First-principles data

| crystal | case | theory | remark | result |
|---|---|---|---|---|
| amorphous Se-As-Ge (30 at.% As and 20 at.% Ge, balance Se) | holes trapped by the film itself, mean across sites | HSE06 | this method missed its lab check; a learned potential made the glass; often inside a band | vertical defect level above E_v, charge state +1 to +2 -0.18 eV; vertical transition level (+1 → +2), depth below the conduction band minimum 1.85 eV |
| amorphous AlN | Nb on Al's site, mean over sites | HSE06 | this method missed its lab check in oxides; a learned potential made the glass | vertical defect level above E_v, charge state +2 to +1 2.55 eV; vertical transition level (+2 → +1), depth below the conduction band minimum 0.96 eV; vertical defect level above E_v, charge state +1 to +2 0.60 eV; vertical transition level (+1 → +2), depth below the conduction band minimum 2.92 eV; vertical defect level above E_v, charge state +1 to 0 3.27 eV; vertical transition level (+1 → 0), depth below the conduction band minimum 0.25 eV |
| amorphous TiO2 | Re on Ti's site, mean over sites | HSE06 | this method missed its lab check; a learned potential made the glass | vertical defect level above E_v, charge state +3 to +2 3.08 eV; vertical transition level (+3 → +2), depth below the conduction band minimum 1.16 eV; vertical defect level above E_v, charge state +2 to +3 1.09 eV; vertical transition level (+2 → +3), depth below the conduction band minimum 3.15 eV; vertical defect level above E_v, charge state +2 to +1 3.68 eV; vertical transition level (+2 → +1), depth below the conduction band minimum 0.56 eV |
| amorphous O-Zr-Si (16.7 at.% Zr and 16.7 at.% Si, balance O) | zirconium-site vanadium, mean across sites | HSE06 | this method missed its lab check; a learned potential made the glass | vertical defect level above E_v, charge state -1 to 0 1.75 eV; vertical transition level (-1 → 0), depth below the conduction band minimum 3.81 eV; vertical defect level above E_v, charge state -2 to -1 3.64 eV; vertical transition level (-2 → -1), depth below the conduction band minimum 1.93 eV |
| amorphous O-In-Ga-Zn (14.3 at.% In, 14.3 at.% Ga and 14.3 at.% Zn, balance O) | holes trapped by the film itself, mean across sites | HSE06 | this method missed its lab check; a learned potential made the glass | vertical defect level above E_v, charge state +1 to 0 2.09 eV; vertical transition level (+1 → 0), depth below the conduction band minimum 0.60 eV |
| amorphous HfO2 | B on Hf's site, mean over sites | HSE06 | this method missed its lab check; a learned potential made the glass; only 1 of 6 sites gave a value | vertical defect level above E_v, charge state -1 to 0 0.04 eV; vertical transition level (-1 → 0), depth below the conduction band minimum 5.60 eV |
| amorphous In2O3 | interstitial O, mean over sites | HSE06 | this method missed its lab check; a learned potential made the glass | vertical defect level above E_v, charge state -2 to -1 0.27 eV; vertical transition level (-2 → -1), depth below the conduction band minimum 1.86 eV |
| amorphous O-Zr-Al (18.2 at.% Zr and 18.2 at.% Al, balance O) | aluminum-site boron (BAl), mean across sites | HSE06 | this method missed its lab check; a learned potential made the glass; only 1 of 6 sites gave a value | vertical defect level above E_v, charge state +1 to 0 3.53 eV; vertical transition level (+1 → 0), depth below the conduction band minimum 2.02 eV |
| amorphous Ta2O5 | F on O's site, mean over sites | HSE06 | this method missed its lab check; a learned potential made the glass | vertical defect level above E_v, charge state 0 to +1 3.78 eV; vertical transition level (0 → +1), depth below the conduction band minimum 1.11 eV |
| amorphous O-Hf-Si (16.7 at.% Hf and 16.7 at.% Si, balance O) | oxygen-site nitrogen (NO), mean across sites | HSE06 | this method missed its lab check; a learned potential made the glass; often inside a band | vertical defect level above E_v, charge state 0 to +1 -0.14 eV; vertical transition level (0 → +1), depth below the conduction band minimum 6.07 eV |
| amorphous Y2O3 | As on Y's site, mean over sites | HSE06 | this method missed its lab check; a learned potential made the glass; only 2 of 5 sites gave a value | vertical defect level above E_v, charge state +2 to +1 4.79 eV; vertical transition level (+2 → +1), depth below the conduction band minimum 0.41 eV |
| amorphous O-Zr (33.3 at.% Zr, balance O) | zirconium-site vanadium, mean across sites | HSE06 | this method missed its lab check; a learned potential made the glass | vertical defect level above E_v, charge state -1 to 0 1.52 eV; vertical transition level (-1 → 0), depth below the conduction band minimum 3.69 eV; vertical defect level above E_v, charge state -1 to -2 5.10 eV; vertical transition level (-1 → -2), depth below the conduction band minimum 0.06 eV; vertical defect level above E_v, charge state -2 to -1 3.14 eV; vertical transition level (-2 → -1), depth below the conduction band minimum 2.07 eV |
| amorphous La2O3 | Si on La's site, mean over sites | HSE06 | this method missed its lab check; a learned potential made the glass | vertical defect level above E_v, charge state -1 to 0 1.75 eV; vertical transition level (-1 → 0), depth below the conduction band minimum 3.07 eV |
| amorphous Si3N4 | silicon-site silver (AgSi), mean across sites | HSE06 | this method missed its lab check in oxides; a learned potential made the glass | vertical defect level above E_v, charge state -3 to -2 1.83 eV; vertical transition level (-3 → -2), depth below the conduction band minimum 2.44 eV |
| amorphous Na2Si2O5 | Cr on Si's site, mean over sites | HSE06 | this method missed its lab check; a learned potential made the glass; HSE06 spreads holes too much in silica; only 3 of 6 sites gave a value; often inside a band | vertical defect level above E_v, charge state -1 to -2 6.41 eV; vertical transition level (-1 → -2), depth below the conduction band minimum -1.16 eV |
| amorphous O-Si (33.3 at.% Si, balance O) | silicon-site cobalt (CoSi), mean across sites | HSE06 | this method missed its lab check; a learned potential made the glass; HSE06 spreads holes too much in silica | vertical defect level above E_v, charge state +1 to 0 1.60 eV; vertical transition level (+1 → 0), depth below the conduction band minimum 5.89 eV; vertical defect level above E_v, charge state 0 to -1 3.70 eV; vertical transition level (0 → -1), depth below the conduction band minimum 3.79 eV; vertical defect level above E_v, charge state -1 to 0 1.70 eV; vertical transition level (-1 → 0), depth below the conduction band minimum 5.80 eV |
| amorphous Al-O-N (42.9 at.% O and 14.3 at.% N, balance Al) | hydrogen in an interstitial position (H_{i}), mean across sites | HSE06 | this method missed its lab check in oxides; a learned potential made the glass; only 2 of 6 sites gave a value | vertical defect level above E_v, charge state 0 to +1 1.25 eV; vertical transition level (0 → +1), depth below the conduction band minimum 3.58 eV |
| amorphous Ga2O3 | S on Ga's site, mean over sites | HSE06 | this method missed its lab check; a learned potential made the glass; only 2 of 6 sites gave a value | vertical defect level above E_v, charge state +1 to +2 -0.27 eV; vertical transition level (+1 → +2), depth below the conduction band minimum 3.97 eV |
| amorphous O-Al (40 at.% Al, balance O) | aluminum-site carbon (CAl), mean across sites | HSE06 | this method missed its lab check; a learned potential made the glass; only 3 of 6 sites gave a value | vertical defect level above E_v, charge state -1 to 0 0.43 eV; vertical transition level (-1 → 0), depth below the conduction band minimum 4.99 eV |
| amorphous O-W (25 at.% W, balance O) | oxygen-site phosphorus (PO), mean across sites | HSE06 | this method missed its lab check; a learned potential made the glass; only 2 of 6 sites gave a value | vertical defect level above E_v, charge state 0 to +1 1.18 eV; vertical transition level (0 → +1), depth below the conduction band minimum 2.54 eV |